Bi2CsRbYb2 (space group P4mm); r²SCAN+rVV10; mean electron mass: 0.46 m_e
Al2CrInSe6 (space group C2/c); r²SCAN; elastic constant (C46): 9.3 GPa
BaF4 (space group P21/m); r²SCAN; field gradient Vzz (Ba): -1.97 ×10²¹ V/m²; field gradient's asymmetry (Ba): 0.02; quadrupole coupling size (Ba): 11.3 MHz; highest NQR line (Ba): 5.64 MHz
B2Fe5Ta3 (space group P4/mbm); r²SCAN; volume: 11.3 Å³/atom
IrMnO4 (space group Pmc21); r²SCAN+D3(BJ) (remark: doubtful); density of states within about 0.4 eV of the Fermi level: 0.367 states/eV per atom; largest spin moment on one atom: 3.057 μB
Cu5Sb (space group Cmmm); r²SCAN; mean Bader charge (Cu): 0.01 e; mean Bader charge (Sb): -0.06 e
tungsten diboride (space group Cmmm); optB88-vdW; density of states within about 0.4 eV of the Fermi level: 0.453 states/eV per atom
Ag2Ga2Te3S (space group C2), (001) surface, ending in Ag over Te, from the bulk band edges; r²SCAN+rVV10; surface ionization energy: 5.14 eV
LiSH·H2O (space group C2/m); r²SCAN+rVV10 shifted to the HSE06 gap; refractive index at 589 nm (along b): 1.71; refractive index at 589 nm (at 9° from a): 1.72; refractive index at 589 nm (nearly perpendicular to the ab plane): 1.76
I6Li2O18Pt (space group P3), interstitial O; r²SCAN with HSE06 band edges; emission width at 300 K (hole capture at charge -2): 0.41 eV
In8Bi2AsP3 (space group Pm); r²SCAN+rVV10; energy of formation: -0.10 eV/atom
La3NiSn3Ge2 (space group P-62m); r²SCAN; states at the Fermi level per eV per atom of its element (La 5d): 0.59; states at the Fermi level per eV per atom of its element (La 4f): 0.089; states at the Fermi level per eV per atom of its element (Ni 3d): 0.60; states at the Fermi level per eV per atom of its element (Sn 5s): 0.091; states at the Fermi level per eV per atom of its element (Sn 5p): 0.32; states at the Fermi level per eV per atom of its element (Ge 4s): 0.060
Y6Al2CN (space group Fm-3m); r²SCAN; unscreened plasma energy of free electrons: 2.41 eV; lowest plasmon: 0.52 eV; interband onset: 0.71 eV; width of clear window above plasmon: 0.20 eV; sunlight absorbed by an opaque piece: 53 %; daylight through a 10 nm film: 22 %
As2BiCs5Si (space group P21/m); G0W0@r²SCAN (with r²SCAN's spin-orbit coupling added); calculated least direct gap by G0W0 with spin-orbit coupling: 1.26 eV; calculated excess of the least direct gap over the band gap by G0W0 with spin-orbit coupling: 0.09 eV
LiMg2RuH7 (space group P63/mmc), H vacancy, site 2c at 1/3 2/3 0.25; r²SCAN with HSE06 band edges (remark: further charges may be stable); unpaired electrons (charge +1): 0.00; unpaired electrons (charge 0): 1; unpaired electrons (charge -1): 0.00
Ca2MgO6Ru (space group C2/m), neutral Mg antisite on the Ru site, 40-atom cell, from the pure elements; LDA (remark: doubtful: it includes the strain energy of another functional's geometry); defect formation energy: 0.99 eV
Cu3MnS4 (space group P-43m); r²SCAN; energy of formation: -0.46 eV/atom
monoclinic As2Te3 (100) on a rhombohedral Y6WO12 (10-11) substrate; r²SCAN+rVV10 with HSE06 band edges; valence offset (film less substrate): 2.31 eV; conduction offset (film less substrate): -1.44 eV
Co2NiGe2 (space group R3m), +1.6% uniaxial strain along [11-20]; LDA; volume: 11.4 Å³/atom
tetragonal IrO2 (101)/cubic CdS (110) interface; r²SCAN+rVV10; shortest distance across: 2.17 Å; interface dipole: 0.269 eV
IrRh2Sn3Y3 (space group P-62m); r²SCAN; field gradient Vzz (Y): -1.74 ×10²¹ V/m²; field gradient's asymmetry (Y): 0.41; field gradient Vzz (Rh): 15.9 ×10²¹ V/m²; field gradient's asymmetry (Rh): 0.00; field gradient Vzz (Sn): 3.33 ×10²¹ V/m²; field gradient's asymmetry (Sn): 0.42
CaCd2O6Te (space group P21/c); HSE06; calculated band gap: 3.45 eV
cesium dibromoiodate(I) (space group R-3m); PET-OMAD-S+D3(BJ) (machine-learned potential) (remark: without LO-TO splitting); top optical phonon: 177 cm-1
Fe11Si5 (space group Pm-3m); r²SCAN; electrons per atom (filled shells, Fe 3d): 7.0; band centre from the Fermi level (filled shells, Fe 3d): -2.27 eV; electrons per atom (filled shells, Si 3p): 3.0; band centre from the Fermi level (filled shells, Si 3p): -4.97 eV